First-principles data

| Crystal | Symmetry | Functional | Magnetic anisotropy constant [MJ/m³] | Magnetic anisotropy energy [meV per magnetic atom] | Magnetic anisotropy field [T] | Magnetic hardness parameter | Bound on the energy product [kJ/m³] | Spin magnetisation [T] |
|---|---|---|---|---|---|---|---|---|
| orthorhombic Fe3Rh2Ir3 | Pmmm, #47 | r2SCAN+SOC | 4.39 | 0.98 | 31 | 6.51 | 26 | 0.36 |
| Nb3CrFe8 | R3m | r2SCAN+SOC | 0.74 | 0.083 | 1.3 | 0.69 | 395 | 1.41 |